DFT results

1. Ca2Au3Ga (Pmm2): r2SCAN cell volume (6 atoms) 133.3 Å³
2. monoclinic intermetallic V3Ni7 (C2/m): r2SCAN cell volume (Z = 2) 222.4 Å³, volume per atom 11.12 Å³
3. rock-salt CdTe (Fm-3m): WC cell volume (Z = 4) 213.2 Å³
4. monoclinic calcium chromium niobium oxide Ca2CrNbO6 (P21/c): PBEsol (remark: not the ground state) cell volume (20 atoms) 225.2 Å³